First-principles data

* Hf$_{3}$In$_{2}$Se$_{6}$ (C2/m): r²SCAN+rVV10 R(450 nm) 38 %, R(550 nm) 36 %, R(633 nm) 29 %, R(650 nm) 28 %
* Au$_{2}$CaMg$_{4}$ (P4$_{2}$/mnm): r²SCAN+SOC D(E) averaged from about 0.4 eV below to about 0.4 eV above E$_{F}$ 0.390 states/eV per atom
* molybdenum(III) fluoride (R$\bar{3}$c), (10$\bar{1}$4) face, top layer F, then MoF, from the bulk band edges: r²SCAN+U surface ionization potential (IP) 7.49 eV
* Au$_{2}$La$_{4}$N (Cmce): r2SCAN 5d-projected local density of states at the Fermi level per eV per lanthanum atom 0.84, 4f-projected local density of states at the Fermi level per eV per lanthanum atom 0.072, 5d-projected local density of states at the Fermi level per eV per gold atom 0.066, 2p-projected local density of states at the Fermi level per eV per nitrogen atom 0.057
* Ge$_{3}$SeTe$_{2}$ (Pmmn), -2.4% uniaxial strain along [100]: r2SCAN V/N 25.4 Å3/atom
* MgSb$_{2}$Sr$_{2}$ (Cmc2$_{1}$), hole transport: HSE06+SOC maximum S²σ/τ at 300 K 5.2 ×10¹⁰ W/(m K² s), maximum S²σ/τ at 600 K 14 ×10¹⁰ W/(m K² s), maximum S²σ/τ at 900 K 22 ×10¹⁰ W/(m K² s)
* AlCu$_{3}$Ga$_{4}$N$_{4}$V$_{12}$ (R3), (02$\bar{2}$1) face: PBEsol surface energy σ 2.64 J/m²
* PbSnTe$_{2}$ (R3m), hole transport: HSE06+SOC Seebeck coefficient S at T = 900 K and doping concentration 1e+18 cm⁻³ -47 μV/K, Seebeck coefficient S at T = 900 K and doping concentration 1e+20 cm⁻³ 167 μV/K, Seebeck coefficient S at T = 900 K and doping concentration 1e+21 cm⁻³ 75 μV/K